Simulation summary

Formula & Space group & Functional & Result & expt. \\
\hline
Ra2BaPtPo2 & P-3m1, No. 164 & r²SCAN+rVV10 & density 7.80 g/cm^3; signed distance to the hull of all other phases (positive above) 88 meV per atom; E_coh per atom 4.13 eV/atom & - \\
LaSCl & P2_1/c, No. 14 & r²SCAN & density 3.94 g/cm^3; signed distance to the hull of all other phases (positive above) -8 meV per atom; E_coh per atom 5.38 eV/atom & LaSCl (orthorhombic, α-CeSI type, Pbca): density = 4.16 g/cm³ (X-ray density, X-ray powder diffraction) \\
Mg3Hg2Ga & Pmma, No. 51 & r²SCAN & density 7.55 g/cm^3; signed distance to the hull of all other phases (positive above) 26 meV per atom; E_coh per atom 1.66 eV/atom; D(E_F) 0.31 per eV per atom & - \\
delafossite CuRhO2 & R-3m, No. 166 & r²SCAN & density 7.04 g/cm^3; signed distance to the hull of all other phases (positive above) -39 meV per atom; E_coh per atom 4.56 eV/atom & - \\